formula	space group	system	method	remark	result
L12 ZrPt3	Pm-3m	+1.5% biaxial strain in the (001) plane	HSE06	without LO-TO splitting	maximum zone-center phonon frequency (no LO-TO splitting) 169 cm⁻¹
Y2NiIn	P4/mmm	-	r2SCAN	metallic, and in good metals electrons carry most of the heat	bulk/shear modulus ratio 2.19; P-wave velocity VP 4.29 km/s; transverse elastic wave velocity vt 2.28 km/s; average sound velocity 2.55 km/s; θD 268 K; minimum lattice contribution to the thermal conductivity 0.61 W/m·K